Computed values

monoclinic Cr$_2$O$_3$(AsO$_4$) [#4]
functional: r2SCAN+U
ρ: 3.30 g/cm^3
E$_{compound}$ − E$_{competing}$ phases: 31 meV per atom

trigonal SnAsBr [#164]
functional: r2SCAN+rVV10
ρ: 4.78 g/cm^3
crystal binding energy relative to isolated atoms: 3.01 eV/atom

orthorhombic MoAg [#51]
functional: GGA-PBEsol
ρ: 10.72 g/cm^3
mean nearest-neighbour distance: 2.662 angstrom
lattice parameter a: 4.586 angstrom
lattice parameter b: 2.662 angstrom
c lattice constant: 5.173 angstrom
⟨d$_{NN}$⟩ (Ag site, 12-fold coordination): 2.833 angstrom

CaRh5Ge3 [Cmcm]
functional: r2SCAN meta-GGA
ρ: 8.37 g/cm^3
crystal binding energy relative to isolated atoms: 5.08 eV/atom
total DOS at the Fermi energy: 0.82 per eV per atom

rhombohedral KAuZn$_2$ [#166]
functional: DFT-LDA
ρ: 6.36 g/cm^3
total DOS at the Fermi energy: 0.32 per eV per atom

graftonite Fe$_3$(PO$_4$)$_2$
functional: r2SCAN+U
ρ: 3.92 g/cm^3
E$_{compound}$ − E$_{competing}$ phases: 15 meV per atom
experiment: Fe3(PO4)2 (sarcopside, P21/c): density 3.94 g/cm³ (calculated from X-ray cell)

orthorhombic Au$_2$O$_3$ [#43]
functional: r2SCAN+rVV10
ρ: 11.32 g/cm^3
E$_{compound}$ − E$_{competing}$ phases: -63 meV per atom
crystal binding energy relative to isolated atoms: 3.41 eV/atom
experiment: density 11.33 g/cm³

Sc2Pt5In4 [P-3m1]
functional: r2SCAN meta-GGA
ρ: 12.19 g/cm^3
crystal binding energy relative to isolated atoms: 5.05 eV/atom
total DOS at the Fermi energy: 0.432 per eV per atom